Crystal & Symmetry & Method & High-frequency relative permittivity & Vibrational part of the static dielectric constant & RI & Linear birefringence & Reflectivity below the band gap & Clamped-ion polarisability [Å³ per formula unit] \\
\hline
CrHfNbO6 & P42nm & r²SCAN+U and HSE06 & 4.94 & 22.9 & 2.22 & 0.137 & 0.144 & 14.0 \\
LiLa2SbO6 & P21/c & r2SCAN & 4.14 & 17.2 & 2.04 & 0.036 & 0.116 & 15.7 \\